Calculated properties

NbPd2Pt (Pmmn) by DFT-r2SCAN -> electric field gradient Vzz at Nb 4.20 ×10²¹ V/m², asymmetry parameter of the electric field gradient at Nb 0.64, Nb quadrupolar coupling constant CQ (absolute value) 32.5 MHz, highest nuclear quadrupole resonance frequency of niobium 5.24 MHz
ScZrCo (No. 36) by DFT-r2SCAN -> electric field gradient Vzz at Sc -1.73 ×10²¹ V/m², asymmetry parameter of the electric field gradient at Sc 0.94, Sc quadrupolar coupling constant CQ (absolute value) 9.23 MHz, highest nuclear quadrupole resonance frequency of scandium 1.79 MHz, electric field gradient Vzz at Zr 7.78 ×10²¹ V/m², asymmetry parameter of the electric field gradient at Zr 0.37
RaAl2(CO3)2(OH)4·3H2O (No. 2) by r²SCAN+rVV10 -> electric field gradient Vzz at Ra 9.70 ×10²¹ V/m², asymmetry parameter of the electric field gradient at Ra 0.97
Ca2Rh3Si (No. 194) by DFT-r2SCAN -> electric field gradient Vzz at Ca 1.32 ×10²¹ V/m², asymmetry parameter of the electric field gradient at Ca 0.00, Ca quadrupolar coupling constant CQ (absolute value) 1.30 MHz, highest nuclear quadrupole resonance frequency of calcium 0.280 MHz, electric field gradient Vzz at Rh -9.60 ×10²¹ V/m², asymmetry parameter of the electric field gradient at Rh 0.74
WNi8Pt3 (Pm) by DFT-r2SCAN -> electric field gradient Vzz at W 14.9 ×10²¹ V/m²
CdSb2Se4 (C2/m) by r²SCAN+rVV10 -> electric field gradient Vzz at Cd 1.20 ×10²¹ V/m², asymmetry parameter of the electric field gradient at Cd 0.23, electric field gradient Vzz at Sb -10.7 ×10²¹ V/m², asymmetry parameter of the electric field gradient at Sb 0.09, Sb quadrupolar coupling constant CQ (absolute value) 141 MHz, highest nuclear quadrupole resonance frequency of antimony 42.1 MHz
Ti4Fe8GeSi3 (R-3m) by DFT-r2SCAN -> electric field gradient Vzz at Ge 1.01 ×10²¹ V/m², asymmetry parameter of the electric field gradient at Ge 0.00, Ge quadrupolar coupling constant CQ (absolute value) 4.81 MHz, highest nuclear quadrupole resonance frequency of germanium 0.801 MHz
LaRh3SiB (Cmcm) by DFT-r2SCAN -> electric field gradient Vzz at La 2.86 ×10²¹ V/m², asymmetry parameter of the electric field gradient at La 0.23, La quadrupolar coupling constant CQ (absolute value) 14.3 MHz, highest nuclear quadrupole resonance frequency of lanthanum 3.04 MHz, electric field gradient Vzz at Si -4.02 ×10²¹ V/m², asymmetry parameter of the electric field gradient at Si 0.18
Mo2Ni (No. 139) by DFT-r2SCAN -> electric field gradient Vzz at Mo -2.32 ×10²¹ V/m², asymmetry parameter of the electric field gradient at Mo 0.00, Mo quadrupolar coupling constant CQ (absolute value) 1.23 MHz, highest nuclear quadrupole resonance frequency of molybdenum 0.370 MHz, electric field gradient Vzz at Ni -1.61 ×10²¹ V/m², asymmetry parameter of the electric field gradient at Ni 0.00
K3TiOF5 (No. 8) by DFT-r2SCAN -> electric field gradient Vzz at Ti -6.89 ×10²¹ V/m², asymmetry parameter of the electric field gradient at Ti 0.05, Ti quadrupolar coupling constant CQ (absolute value) 41.1 MHz, highest nuclear quadrupole resonance frequency of titanium 8.81 MHz, electric field gradient Vzz at O -2.68 ×10²¹ V/m², asymmetry parameter of the electric field gradient at O 0.26
SrBiCuS3 (No. 11) by DFT-r2SCAN -> electric field gradient Vzz at Sr 1.69 ×10²¹ V/m², asymmetry parameter of the electric field gradient at Sr 0.50, Sr quadrupolar coupling constant CQ (absolute value) 12.4 MHz, highest nuclear quadrupole resonance frequency of strontium 2.03 MHz, electric field gradient Vzz at Bi -11.6 ×10²¹ V/m², asymmetry parameter of the electric field gradient at Bi 0.24
Ca6AlSb2 (P-62m) by r²SCAN+rVV10 -> electric field gradient Vzz at Al -2.55 ×10²¹ V/m², asymmetry parameter of the electric field gradient at Al 0.00, Al quadrupolar coupling constant CQ (absolute value) 9.05 MHz, highest nuclear quadrupole resonance frequency of aluminum 2.71 MHz, electric field gradient Vzz at Sb 5.21 ×10²¹ V/m², asymmetry parameter of the electric field gradient at Sb 0.00
Eu3Ga2 (No. 15) by DFT-r2SCAN -> electric field gradient Vzz at Ga -3.45 ×10²¹ V/m², asymmetry parameter of the electric field gradient at Ga 0.63, Ga quadrupolar coupling constant CQ (absolute value) 14.3 MHz, highest nuclear quadrupole resonance frequency of gallium 7.59 MHz
ThNiCd (Cmcm) by DFT-r2SCAN -> electric field gradient Vzz at Th -12.3 ×10²¹ V/m², asymmetry parameter of the electric field gradient at Th 0.97, Th quadrupolar coupling constant CQ (absolute value) 923 MHz, highest nuclear quadrupole resonance frequency of thorium 246 MHz, electric field gradient Vzz at Ni 6.89 ×10²¹ V/m², asymmetry parameter of the electric field gradient at Ni 0.35
Mg4TiRh5 (No. 123) by DFT-r2SCAN -> electric field gradient Vzz at Ti 0.86 ×10²¹ V/m², asymmetry parameter of the electric field gradient at Ti 0.00, Ti quadrupolar coupling constant CQ (absolute value) 5.12 MHz, highest nuclear quadrupole resonance frequency of titanium 1.10 MHz
Sc2PdGa8 (No. 123) by DFT-r2SCAN -> electric field gradient Vzz at Sc -0.44 ×10²¹ V/m², asymmetry parameter of the electric field gradient at Sc 0.00, Sc quadrupolar coupling constant CQ (absolute value) 2.35 MHz, highest nuclear quadrupole resonance frequency of scandium 0.504 MHz